First-principles data

[MACE-MPA-0 (machine-learned potential)] Hf₄ScN₅ (I4/m): volume of the conventional unit cell = 231.4 Å³, number of atoms in the cell = 20
[DFT (PBEsol)] SnSi₂ (Imma): volume of the conventional unit cell = 234.3 Å³, number of formula units Z = 4